First-principles data

Q: What does r²SCAN+rVV10 give for the 119Sn Mössbauer spectrum of RbK2Sn2Br7 (Imm2)?
A: The δ_IS (Sn, rel. to CaSnO3 or SnO2) is 3.81 mm/s, the Sn Mössbauer ΔE_Q is 0.89 mm/s, the principal EFG component V_zz at the Sn site is -10.2 ×10²¹ V/m² and the (V_xx − V_yy)/V_zz at the Sn site is 0.59.

Task: estimate the r2SCAN meta-GGA result for Cu2 Mg1 Se4 Si1 (I-42m).
Answer: calculated smallest direct band-gap energy E_g,dir 1.24 eV

Task: estimate the r2SCAN meta-GGA result for Al1 Hf3 N1 (Cmcm).
Answer: elastic stiffness C44 96.2 GPa, elastic stiffness C55 128 GPa and elastic stiffness C66 148 GPa

Task: estimate the r²SCAN+rVV10 result for Cl1 O1 Pa1 (R-3m).
Answer: CBM effective mass 3.20 mₑ